Calculated properties

We ran HSE06 + SOC on electrons in Bi2O3 [P63mc] and found that its Seebeck coefficient at 600 K (doping 1e+18 per cm³) is -547 μV/K, its Seebeck coefficient at 600 K (doping 1e+19 per cm³) is -353 μV/K, its Seebeck coefficient at 600 K (doping 1e+20 per cm³) is -186 μV/K and its Seebeck coefficient at 600 K (doping 1e+21 per cm³) is -65 μV/K. We ran r2SCAN + SOC on hexagonal CaF2 [P-62m] and found that its valence spin splitting is 0.00 meV and its conduction spin splitting is 0.00 meV. When Y6RhP2S3 [C2/m] is calculated with r2SCAN meta-GGA, the colour CIELAB (L*) is 62, the colour CIELAB (a*) is -3, the colour CIELAB (b*) is 1 and the colour CIELAB (C*) is 3. We ran r2SCAN meta-GGA on a (001)-oriented surface of tetragonal GdCo [I41/amd] and found that its surface energy is 1.1 J/m². When valence-band holes in monoclinic SrBiO3 [C2/c] is calculated with r2SCAN + SOC (remark: The undoped crystal's own electrons and holes change the coefficient by 10 μV/K or more up to 10¹⁸ per cm³ at 600 K and up to 10¹⁹ at 900 K, and the second set's often at heavier doping and lower temperature too. Those values, of which some even have their sign reversed, hang on the gap, and on giving electrons and holes the same relaxation time. r2SCAN usually makes a gap too narrow. HSE06 gives these bands a gap of 1.29 eV), the Seebeck coefficient at 600 K (doping 1e+18 per cm³) is 717 μV/K, the Seebeck coefficient at 600 K (doping 1e+19 per cm³) is 529 μV/K, the Seebeck coefficient at 600 K (doping 1e+20 per cm³) is 331 μV/K and the Seebeck coefficient at 600 K (doping 1e+21 per cm³) is 131 μV/K. When CrPd12Sb3 [P4/mmm] is calculated with r2SCAN meta-GGA, the mean Bader basin volume (Cr) is 11.3 Å³, the mean Bader basin volume (Pd) is 16.0 Å³ and the mean Bader basin volume (Sb) is 17.0 Å³. We ran HSE06 hybrid DFT on Ce on In's site in amorphous InGaZnO4 (remark: this method failed its lab check; a learned potential made the glass) and found that its standard deviation over sites of the transition level above valence band (+1/0) is 0.24 eV. When Mg_i in trirutile-type MgTa2O6 is calculated with r2SCAN with HSE06 band edges (remark: further charges may be stable), the zero phonon line (hole capture at charge +1) is 3.88 eV, the relaxation energy (hole capture at charge +1) is 1.15 eV, the mean phonon energy (hole capture at charge +1) is 70 meV, the lower bound on the Huang Rhys factor (hole capture at charge +1) is 16.4, the classical barrier to nonradiative capture (hole capture at charge +1) is 1.61 eV and the emission peak if radiative (hole capture at charge +1) is 2.73 eV. When orthorhombic BiInSe3 [Cmc21] is calculated with r2SCAN+rVV10, the formation energy is -0.5 eV per atom. When MnGa4O8 [C2/m] is calculated with r2SCAN+U, the field gradient Vzz (Mn) is -7.02 ×10²¹ V/m², the field gradient's asymmetry (Mn) is 0.26, the quadrupole coupling size (Mn) is 56.0 MHz and the highest NQR line (Mn) is 16.6 MHz. When a GaAs0.875P0.125/AlP0.8125Sb0.1875 heterostructure, pseudomorphic on AlP0.8125Sb0.1875(001) is calculated with HSE06 + SOC, the hole barrier from the first layer into the second is 0.447 eV, the theoretical first layer's gap is 1.493 eV and the theoretical second layer's gap is 1.586 eV. When orthorhombic RbHS [Cmcm] ((001)-plane biaxial strain: +2%) is calculated with GGA-PBEsol, the lowest optical phonon at the zone centre (negative if imaginary) is 45.66 cm⁻¹, the mean electronic relative permittivity is 2.936 and the long-wavelength refractive index (mean over directions) is 1.713. We ran r2SCAN meta-GGA on orthorhombic Mn2Pt3Cu3 [Pmmm] and found that its electrons per atom (filled shells, Mn 3d) is 5.5, its band centre from the Fermi level (filled shells, Mn 3d) is -3.11 eV, its electrons per atom (filled shells, Pt 5d) is 9.2, its band centre from the Fermi level (filled shells, Pt 5d) is -3.51 eV, its electrons per atom (filled shells, Cu 3d) is 9.7 and its band centre from the Fermi level (filled shells, Cu 3d) is -2.83 eV. We ran r2SCAN+rVV10 on orthorhombic SrGa2B2O7 [Cmcm] and found that its formation energy is -2.6 eV per atom. When neutral Va_Hf in tetragonal HfIr4Al3 [P4/mmm] (relative to the pure elements, supercell of 32 atoms) is calculated with r2SCAN meta-GGA, the formation energy is 3.7 eV. We ran r2SCAN meta-GGA on MnNi2Rh5 [I4/mmm] and found that its volume is 13 Å³ per atom.